Simulation summary

Bi1 Cu1 in P2_1/c; LDA; cell volume 712.0 Å³; number of atoms in the cell 32
Eu1 Hf4 La3 O14 in R-3m; r²SCAN; volume of the unit cell (hexagonal axes, Z = 3) 925.3 Å³; volume per atom 14.02 Å³
Hf2 N5 Ti3 in I4/mmm; PBE; cell volume 211.3 Å³; number of atoms in the cell 20
Al3 As4 In1 in I-42m; HSE06; cell volume 386.1 Å³; number of formula units Z 2
Ge3 Se2 Sn3 Te4 in C2/m; PBEsol; unit-cell volume 643.8 Å³; number of atoms in the cell 24
rubidium monofluorophosphate in Pnma; r²SCAN; conventional cell volume (28 atoms) 507.6 Å³
Ta2CrCo3 in R-3m; r²SCAN; volume of the conventional unit cell (hexagonal axes) 236.2 Å³; number of formula units Z 3
Li4PbTe3 in R-3m; r2SCAN+rVV10; volume of the conventional unit cell (hexagonal axes) 619.4 Å³; number of formula units Z 3
In2 Ti1 Zn1 in P4/mmm; r²SCAN; unit cell volume 74.16 Å³; number of atoms in the cell 4
Ga1 N2 Sc1 in P-4m2; PET-MAD-S 1.6 (machine-learned potential); unit cell volume 51.60 Å³; number of formula units Z 1
Al1 Lu1 Pd2 in Pnma; r²SCAN; unit cell volume 282.7 Å³; number of formula units Z 4
Ta2Si3C5 in P3m1; SevenNet-l3i5 (machine-learned potential); conventional cell volume 119.4 Å³; number of formula units Z 1; volume per atom 11.94 Å³